DFT results

1. quartz (SiO2) (P3221), Mg_Si-C_O associate: HSE06 (remark: another spin is within 0.1 eV) net spin moment (charge 0) 2 μB